First-principles data

MgMo2O7 [P21] by DFT (r2SCAN) (remark: signs depend on the cell's orientation) => second-harmonic coefficient (d16) 1.24 pm/V, second-harmonic coefficient (d22) 0.53 pm/V, second-harmonic coefficient (d14) -0.35 pm/V, second-harmonic coefficient (d23) 0.04 pm/V
ordered Sc3AsSe0.5S1.5 [C2/m, monoclinic] by DFT (r2SCAN) => plasma frequency 3.83 eV, rms Fermi velocity 5.03 ×10⁵ m/s, resistivity times mean free path 17.9 ×10⁻¹⁶ Ω m², lowest plasma frequency 3.51 eV, highest plasma frequency 4.21 eV, resistivity times mean free path along best axis 15.4 ×10⁻¹⁶ Ω m²
K3YNp2Te6 [C2/m, monoclinic], 237Np nuclear gamma resonance (NGR) spectrum by r2SCAN+rVV10 => isomer shift against NpAl2 (Np) 25 mm/s
Bi2SbTe3 [P-3m1] by r2SCAN+rVV10 => nearest neighbours (Sb–Te) 3.02 Å, nearest neighbours (Bi–Bi) 3.03 Å, nearest neighbours (Bi–Te) 3.06 Å
Sr4Tc5O15 [R-3m] by DFT (r2SCAN) => density 5.98 g/cm³, energy above competing phases 27 meV/atom, cohesive energy 5.64 eV/atom, states at Fermi level 0.35 per eV per atom
Sn3SeS5 [P3m1, trigonal] by DFT-LDA => hole mass (harmonic mean over directions) 0.546 m_e
Pm-3n Nb3Ge(100) on Fm-3m TaN(100) by r2SCAN+rVV10 => work of separation 3.05 J/m², shortest distance across 2.10 Å, contact potential 0.434 eV
anti-CdCl2-type caesium oxide by r2SCAN and r2SCAN+rVV10 => static dielectric constant 11
cadmium tetrabromoaluminate [C2/m, monoclinic] by r2SCAN+rVV10 => hole mass (along b) 1.5 m_e, hole mass (at 10° from the normal to the ab plane) 5.5 m_e, hole mass (at 10° from a) 7.6 m_e
LuSbI6 [C2, monoclinic], -1% biaxial strain in the (001) plane by rVV10 => theoretical smallest direct gap 2.384 eV
C6H8MnO4S2 [P21212] by r2SCAN+rVV10 => electron effective mass 7.30 electron masses
CsP7 [Pbcm], (110) surface, ending in P over 3 P (out of 7 P), half a plane of P, 2 P, 2 P, half a plane of P, 4 P (out of 7 P) and 2 Cs by r2SCAN+rVV10 => filled surface states above valence top 0.68 eV, tensile surface stress averaged over directions -0.1 N/m
CsCrF4 [P-62m, hexagonal] by r2SCAN+U => Curie Weiss temperature -77 K; vs measured: Curie-Weiss temperature = -145 K (polycrystal, fit above 250 K, SQUID magnetometry)
ZnGa2GeO6 [R3] by TASK => theoretical smallest direct gap 4.092 eV
Ti3Ni5 [P4/mmm, tetragonal] by DFT (r2SCAN) => permittivity at 633 nm (ε1) 19, permittivity at 633 nm (ε2) 21
MgLaZn2Ga [I-4m2, tetragonal] by PET-OMat-S (machine-learned potential) => lowest optical phonon at the zone centre (negative if imaginary) 82.55 cm⁻¹
Sc4GaSbN [Cmcm] by DFT (r2SCAN) => states at the Fermi level 0.57 per eV per atom
WS8Cl6 [P-1, triclinic] by r2SCAN+rVV10 => electron mass (at 11° from b) 8.3 m_e, electron mass (at 11° from a) 9.2 m_e
Cu3TaTe2Se2 [Cmm2, orthorhombic] by r2SCAN+rVV10 and r2SCAN => strongest Raman line 204 cm-1, strongest Raman line percent of area 50, strongest Raman line efficiency 4800 ×10⁻⁹ per cm per sr, total Raman efficiency 9600 ×10⁻⁹ per cm per sr, mean electronic permittivity 7.83
Bi8Te3 [R-3m, rhombohedral] by PET-OMAD-S (machine-learned potential) => volume 34 Å³ per atom
Cr4Ni [Fmmm, orthorhombic] by N12 (remark: doubtful: it includes the strain energy of another functional's geometry) => formation energy 0.0 eV per atom
cesium hexafluoromanganate(IV) [P-3m1, trigonal], +2% biaxial strain in the (0001) plane, other dimensions held by DFT-LDA (remark: doubtful) => hole mass (harmonic mean over directions) 8.603 m_e
Sr6YSc(BO3)6 [R-3], holes by r2SCAN+SOC (remark: The holes are so heavy that they may hop rather than move in bands, which the calculation assumes) => Seebeck coefficient at 900 K (doping 1e+18 per cm³) 841 μV/K, Seebeck coefficient at 900 K (doping 1e+19 per cm³) 643 μV/K, Seebeck coefficient at 900 K (doping 1e+20 per cm³) 444 μV/K, Seebeck coefficient at 900 K (doping 1e+21 per cm³) 245 μV/K
tetragonal Nb3B2 (100) on top of hexagonal BN (0001) by r2SCAN+rVV10 with HSE06 band edges (remark: this method failed a lab check: a barrier's change between two metals on one substrate) => electron barrier 1.82 eV, hole barrier 3.70 eV